alpha-VSr2O4 was studied in PBE+U, where its cell volume equals 192.1 Å³ and its number of atoms in the cell equals 14.